At the DFT-HSE06 level, V10Ge7 (P-31m) shows a mean density of states in a window of roughly ±0.4 eV centred on E_F of 0.500 states/eV per atom.